Simulation summary

With r2SCAN, we obtain for Ni2Sc5 in #72 a Sc 3d partial density of states at the Fermi level per eV per Sc atom of 0.86 and a Ni 3d partial density of states at the Fermi level per eV per Ni atom of 0.31.
Calculations on Te4VZr in #12 with r2SCAN+rVV10 yield a net magnetic moment μ of 0.00 μ_B/atom.